We ran r²SCAN+rVV10 on ZnBeS2 [R3m, #160] and found that its volume of the unit cell (hexagonal axes) is 202.3 Å³, its number of atoms in the cell is 12 and its volume per atom is 16.86 Å³.

We ran LDA on Nb8C3N3 [C222] and found that its unit-cell volume (Z = 2) is 331.9 Å³.

We ran PET-OMat-S (machine-learned potential) on YCo2Si2 [I4/mmm, #139] and found that its unit cell volume (Z = 2) is 146.4 Å³.

When Zn2Sc3SbS8 [R-3m, #166] is calculated with HSE06, the unit-cell volume (hexagonal axes) is 899.2 Å³ and the number of formula units Z is 3.

When B2 TiAl [Pm-3m] is calculated with r²SCAN, the unit cell volume (Z = 1) is 31.90 Å³ and the volume per atom is 15.95 Å³.

We ran r²SCAN+rVV10 on CsAlSiSe4 [I-4, #82] and found that its cell volume V is 428.0 Å³, its number of formula units Z is 2 and its volume per atom is 30.57 Å³.

When HfSiC2 [P63mc, #186] is calculated with WC, the unit-cell volume (8 atoms) is 104.4 Å³.

We ran SevenNet-0 (machine-learned potential) on V2CGe [R-3m, #166] and found that its volume of the unit cell (hexagonal axes) is 144.1 Å³ and its number of formula units Z is 3.

We ran GGA-PBEsol on Tl4GeSb2Te [I-42m, #121] and found that its conventional cell volume is 570.7 Å³ and its number of atoms in the cell is 16.

When ordered CdS0.5Te0.5 [P-4m2, #115] is calculated with PET-OMat-S (machine-learned potential), the unit cell volume is 123.9 Å³ and the number of atoms in the cell is 4.

We ran SCAN on thio-LISICON Li4GeS4 and found that its volume of the conventional unit cell (36 atoms) is 667.1 Å³.

When Sr6TeSe2I6 [C2/m, #12] is calculated with rev-vdW-DF2, the unit cell volume is 1185 Å³ and the number of formula units Z is 2.

We ran GGA-PBEsol on VSn2 [P6422] and found that its unit cell volume (Z = 3) is 171.7 Å³.

We ran MACE-MPA-0+D3(BJ) (machine-learned potential) on HgPbZn3S3Te2 [Cm, #8] and found that its unit cell volume is 520.7 Å³ and its number of atoms in the cell is 20.

We ran r²SCAN+U on Ca4Fe6O13 [I-43m, #217] and found that its unit cell volume is 745.7 Å³ and its number of formula units Z is 2.

We ran GGA-PBE on InP [I4/mcm, #140] and found that its unit cell volume (Z = 8) is 345.4 Å³.

We ran MS2 on W4ReSi10 [I4/m, #87] and found that its volume of the unit cell (30 atoms) is 397.8 Å³ and its volume per atom is 13.26 Å³.

We ran r²SCAN on Co4Pd3Cu [Immm] and found that its volume of the conventional unit cell (16 atoms) is 203.2 Å³.

When GaP [P42/mnm, #136] is calculated with GGA-PBEsol, the unit-cell volume (8 atoms) is 169.7 Å³.

We ran PBE+D3(BJ) on TiSnPtSe6 [Cm, #8] and found that its conventional cell volume (18 atoms) is 398.4 Å³.

When HfWVC3 [P3m1] is calculated with GGA-PBEsol, the conventional cell volume (6 atoms) is 62.06 Å³.

We ran mBEEF on MgTiZnGa [Pmmm] and found that its unit-cell volume (4 atoms) is 64.14 Å³ and its volume per atom is 16.03 Å³.

We ran r²SCAN+D3(BJ) on In2Ga2S3Se [R3m, #160] and found that its cell volume V (hexagonal axes) is 593.9 Å³ and its number of formula units Z is 3.

When BaAl2GeO6 [R-3] is calculated with SevenNet-l3i5 (machine-learned potential), the unit cell volume (hexagonal axes) is 410.2 Å³ and the number of formula units Z is 3.